Calculations on Mo₁₃W₃ (Amm2) with DFT (r2SCAN) yield a W 5d PDOS at E_F (states/eV/W atom) of 0.38 and a Mo 4d PDOS at E_F (states/eV/Mo atom) of 0.45.
With r2SCAN+D3(BJ), we obtain for ScSI (R3̄m) a frequency of the lowest Γ-point optical mode (negative values denote imaginary frequencies) of 53.17 cm-1.
With r2SCAN+rVV10, we obtain for ZrBi₃Ag₃Se₈ (R3̄m) a V_zz at the Zr nucleus of 0.59 ×10²¹ V/m², a η of the EFG at Zr of 0.00, a Zr quadrupolar coupling constant C_Q (absolute value) of 2.53 MHz and a frequency of the uppermost Zr NQR line of 0.759 MHz.
With DFT (r2SCAN), we obtain for NbWB3 (Cmcm) a cell volume per atom of 9.7 Å3/atom.